DFT results

| crystal | symmetry | method | result |
|---|---|---|---|
| CaIn₃ | #221 | revTPSS | unit cell volume 99.12 Å³; number of atoms in the cell 4 |
| MgFeSi₂Te₂ | #12 | DFT-r2SCAN | unit cell volume (Z = 2) 242.6 Å³; volume per atom 20.22 Å³ |
| Li2LaScO4 | I-4m2 | DFT-r2SCAN | unit cell volume 208.5 Å³; number of atoms in the cell 16 |
| ScBiS₃ | #161 | DFT-HSE06 | unit cell volume (hexagonal axes, Z = 6) 718.9 Å³ |
| TlCoTaS₃ | #11 | DFT-r2SCAN | unit cell volume 246.8 Å³; number of formula units Z 2; volume per atom 20.57 Å³ |
| Co₄Fe₃Ni | #115 | DFT-PBEsol | unit cell volume 85.82 Å³; number of atoms in the cell 8 |
| Rb5Cl4I | I4/mmm | PET-OMat-S (machine-learned potential) | unit cell volume 822.2 Å³; number of formula units Z 2 |
| YHF₂ | #123 | DFT (LDA) | unit cell volume (Z = 1) 77.00 Å³ |
| SnSi₃C₂Ge₂ | #156 | DFT-PBE | unit cell volume (8 atoms) 129.6 Å³ |
| rock-salt RhN | - | DFT-r2SCAN | unit cell volume 79.84 Å³; number of formula units Z 4; volume per atom 9.980 Å³ |
| Ga₆AlP₂As₅ | #8 | PBEsol+D3(BJ) | unit cell volume (Z = 2) 609.9 Å³; volume per atom 21.78 Å³ |
| Cu2CdSnSeTe3 | Cm | DFT (LDA) | unit cell volume (Z = 2) 440.9 Å³ |
| Rb₂CaZn₂Se₂S₂ | #8 | r²SCAN+D4 | unit cell volume 474.1 Å³; number of formula units Z 2; volume per atom 26.34 Å³ |
| CuMn₂(PO₄)₃ | #2 | r²SCAN+U | unit cell volume 415.4 Å³; number of atoms in the cell 36 |
| Hg₃STe₂ | #44 | r²SCAN+D4 | unit cell volume (Z = 2) 380.1 Å³; volume per atom 31.68 Å³ |
| NdTe₂ | #129 | r²SCAN+rVV10 | unit cell volume (Z = 2) 183.8 Å³; volume per atom 30.64 Å³ |